crystal & case & method & remark & result \\
\hline
Pt substituting for Co at the sevenfold-coordinated CoSi$_{2}$(001)/Si(001) interface & 1.69×10¹⁴ cm⁻² & DFT-r2SCAN & the contact is strongly strained; an idealized interface; this method failed its lab check & energy of segregation to the interface from within CoSi$_{2}$ -0.43 eV \\
H interstitial at the MoSi$_{2}$/Si interface with MoSi$_{2}$(110) ∥ Si(001) & 1.12×10¹⁴ cm⁻² & DFT-r2SCAN & an idealized interface; this method failed its lab check & interfacial segregation energy (Si bulk reference) -1.66 eV; energy of segregation to the interface from within MoSi$_{2}$ -1.26 eV; site energy inside MoSi$_{2}$ with respect to that inside Si -0.40 eV; Δφ$_{Bn}$, doped minus clean interface -0.05 eV \\
substitutional As on the Si site at the PtSi(110)/Si(111) interface & 1.3×10¹⁴ cm⁻² & DFT-HSE06 & a nearly equal site gives another shift; an idealized interface; the same calculation in r2SCAN failed its lab check & interfacial segregation energy (Si bulk reference) -0.55 eV; energy of segregation to the interface from within PtSi -1.14 eV; site energy inside PtSi with respect to that inside Si 0.59 eV; Δφ$_{Bn}$, doped minus clean interface -0.45 eV \\
SiO$_{2}$ layer on 4H-SiC(0001) with Si replaced by V at the interface & 1.74×10¹⁴ cm⁻² & DFT-r2SCAN & an idealized interface; this method failed its lab check & segregation energy from bulk 4H-SiC -0.78 eV; electron potential energy step due to the dopant, SiO$_{2}$ side minus SiC side -0.17 eV \\
substitutional Ga on the Si site at the Er$_{3}$Si$_{5}$(0001)/Si(111) interface & 1.3×10¹⁴ cm⁻² & DFT-r2SCAN & a nearly equal site gives another shift; the reference site may not be converged; an idealized interface; this method failed its lab check & interfacial segregation energy (Si bulk reference) -0.84 eV; energy of segregation to the interface from within Er$_{3}$Si$_{5}$ 0.08 eV; site energy inside Er$_{3}$Si$_{5}$ with respect to that inside Si -0.92 eV \\
Mg in place of Ga or In at the interface of In0.25Ga0.75As on GaAs(001) & 1.56×10¹⁴ per cm² & DFT-HSE06 & - & energy of segregation to the interface from within GaAs -0.24 eV; energy of segregation to the interface from within In$_{0.25}$Ga$_{0.75}$As 0.05 eV; ΔE for solute transfer (bulk GaAs → bulk In$_{0.25}$Ga$_{0.75}$As) -0.29 eV \\
Ge in place of Ga or In at the interface of TiN(001) on In0.5Ga0.5As(001) & 1.44×10¹⁴ per cm² & DFT-HSE06 & an idealized interface; the same calculation in r2SCAN failed its lab check on Si and Ge & energy of segregation to the interface from within In$_{0.5}$Ga$_{0.5}$As -0.46 eV \\
substitutional Si on the Ge site at the NiGe(010)/Ge(001) interface & 0.78×10¹⁴ cm⁻² & DFT-r2SCAN & an idealized interface; this method failed its lab check & interfacial segregation energy (Ge bulk reference) -0.39 eV; energy of segregation to the interface from within NiGe -0.01 eV \\
substitutional B on the Ge site at the NiGe(101)/Ge(111) interface & 0.9×10¹⁴ cm⁻² & DFT-r2SCAN & an idealized interface; this method failed its lab check & interfacial segregation energy (Ge bulk reference) -0.38 eV; energy of segregation to the interface from within NiGe -0.56 eV \\
C54-TiSi$_{2}$(111)/Si(001) interface with Se substituted for Si & 1.12×10¹⁴ cm⁻² & DFT-HSE06 & an idealized interface; the same calculation in r2SCAN failed its lab check & interfacial segregation energy (Si bulk reference) -2.08 eV; segregation energy E$_{seg}$ referenced to C54-TiSi$_{2}$ bulk (negative = favors interface) -0.71 eV; partition energy E$_{part}$, TiSi$_{2}$ (C54) vs. silicon, positive if the dopant prefers Si -1.37 eV; Δφ$_{Bn}$, doped minus clean interface 0.01 eV \\
PtSi(001)/Si(001) interface with interstitial H & 0.84×10¹⁴ cm⁻² & DFT-HSE06 & another sort of site lies lower; an idealized interface; the same calculation in r2SCAN failed its lab check & interfacial segregation energy (Si bulk reference) -1.53 eV; energy of segregation to the interface from within PtSi -1.49 eV; site energy inside PtSi with respect to that inside Si -0.04 eV; Δφ$_{Bn}$, doped minus clean interface -0.06 eV \\
O interstitial at the Er$_{3}$Si$_{5}$/Si interface with Er$_{3}$Si$_{5}$(11$\bar{2}$1) ∥ Si(001) & 1.69×10¹⁴ cm⁻² & DFT-HSE06 & an idealized interface; the same calculation in r2SCAN failed its lab check & interfacial segregation energy (Si bulk reference) -1.81 eV; energy of segregation to the interface from within Er$_{3}$Si$_{5}$ -0.97 eV; site energy inside Er$_{3}$Si$_{5}$ with respect to that inside Si -0.84 eV \\
P in place of Si at the interface of Ti3SiC2(0001) on 4H-SiC(0001) & 3.05×10¹⁴ per cm² & DFT-HSE06 & the reference site may not be converged; an idealized interface; the same calculation in r2SCAN failed its lab check on Si and Ge & segregation energy from bulk 4H-SiC -1.51 eV; energy of segregation to the interface from within Ti$_{3}$SiC$_{2}$ 1.15 eV; partition energy, bulk Ti$_{3}$SiC$_{2}$ minus bulk 4H-SiC -2.66 eV \\